DFT results

| Crystal | Symmetry | Method | Remark | Result |
|---|---|---|---|---|
| SmAuGe | P63mc | DFT-r2SCAN | - | volume of the unit cell (6 atoms) 131.4 Å³ |
| hexagonal HfZrSi | P6_3/mmc | PET-OMat-S (machine-learned potential) | - | volume of the unit cell 112.8 Å³; number of atoms in the cell 6 |
| luzonite-type AlGa3As4 | - | DFT-PBEsol | - | volume of the unit cell 182.0 Å³; number of formula units Z 1; volume per atom 22.75 Å³ |
| TiCo2Al | P4/mmm | EAM (force field) | doubtful: it relaxed to a cell whose proportions differ from the given one's by over 8% | volume of the unit cell (Z = 1) 55.50 Å³ |
| tetragonal LuCoC | P4_2/mmc | r²SCAN+rVV10 | - | volume of the unit cell 84.66 Å³; number of atoms in the cell 6; volume per atom 14.11 Å³ |
| cubic HgPb3S4 | Pm-3m | PET-OMat-S (machine-learned potential) | - | volume of the unit cell (Z = 1) 207.5 Å³ |
| monoclinic Ca2AuZn | P2_1/m | DFT-r2SCAN | - | volume of the unit cell (Z = 2) 205.4 Å³ |
| rhombohedral Nb2V3Al | R-3m | DFT-PBEsol | - | volume of the unit cell (hexagonal axes) 267.7 Å³; number of formula units Z 3 |
| tetragonal ordered Cd0.5Hg0.5S | I-42d | PET-MAD-S 1.6 (machine-learned potential) | - | volume of the unit cell 412.7 Å³; number of atoms in the cell 16 |
| hexagonal Zr2Al | P-62m | DFT-HSE06 | - | volume of the unit cell 126.8 Å³; number of atoms in the cell 6 |
| orthorhombic MgSnO2 | Pmm2 | SevenNet-l3i5+D3(BJ) (machine-learned potential) | - | volume of the unit cell (16 atoms) 263.6 Å³ |
| monoclinic MgScAlO4 | P2_1/m | DFT-r2SCAN | - | volume of the unit cell (14 atoms) 151.1 Å³ |
| tetragonal LaSb2O4Cl | P4/mmm | WC | - | volume of the unit cell 129.9 Å³; number of formula units Z 1 |
| cubic SrIr2 | Fd-3m | DFT (LDA) | - | volume of the unit cell 435.7 Å³; number of atoms in the cell 24; volume per atom 18.15 Å³ |
| orthorhombic Tb3B2N4 | Immm | DFT-r2SCAN | - | volume of the unit cell 216.9 Å³; number of formula units Z 2; volume per atom 12.05 Å³ |
| orthorhombic Ba2Ni2GeP | Cmc2_1 | DFT-r2SCAN | - | volume of the unit cell (Z = 4) 571.2 Å³ |
| tetragonal KNaMgTe2 | I-4m2 | MS2 | - | volume of the unit cell (Z = 2) 338.4 Å³ |
| GeSi3 | P-4m2 | DFT-PBEsol | - | volume of the unit cell (4 atoms) 83.01 Å³ |
| rhombohedral LuCuZn2Te3Se | R3m | r²SCAN+rVV10 | - | volume of the unit cell (hexagonal axes) 631.2 Å³; number of formula units Z 3 |
| IrSi | P213 | DFT-r2SCAN | - | volume of the unit cell (8 atoms) 106.5 Å³ |
| t-selenium | - | PBE+D3(BJ) | - | volume of the unit cell (3 atoms) 73.27 Å³ |
| TiVWCr | F-43m | DFT-r2SCAN | - | volume of the unit cell (Z = 4) 229.1 Å³; volume per atom 14.32 Å³ |
| La2NiGaSb4 | P-4m2 | PET-OMat-S (machine-learned potential) | - | volume of the unit cell 203.7 Å³; number of atoms in the cell 8 |
| tetragonal CoNiAl2 | I4/mmm | revTPSS | - | volume of the unit cell (16 atoms) 183.9 Å³ |
| cubic Ti3Ni | Pm-3n | DFT-PBEsol | - | volume of the unit cell 115.5 Å³; number of formula units Z 2 |
| Ni8B3C | P422 | PET-OMat-S (machine-learned potential) | - | volume of the unit cell 104.6 Å³; number of atoms in the cell 12 |
| tetragonal RbNaCa2AsSb | P4mm | DFT-r2SCAN | - | volume of the unit cell 214.0 Å³; number of formula units Z 1 |
| triclinic Tl2HgIn2Cl6 | P-1 | r²SCAN+rVV10 | - | volume of the unit cell 301.2 Å³; number of formula units Z 1; volume per atom 27.38 Å³ |
| Y3Fe2Mg | P4/mmm | DFT-PBEsol | - | volume of the unit cell (6 atoms) 128.3 Å³; volume per atom 21.38 Å³ |
| cubic VFe | Pm-3m | BLYP | doubtful | volume of the unit cell (2 atoms) 25.22 Å³; volume per atom 12.61 Å³ |
| orthorhombic FeCoPdCu | Pmmm | DFT-PBEsol | - | volume of the unit cell (Z = 1) 48.31 Å³; volume per atom 12.08 Å³ |
| cubic CoIn | Pm-3m | DFT (LDA) | - | volume of the unit cell 28.42 Å³; number of formula units Z 1 |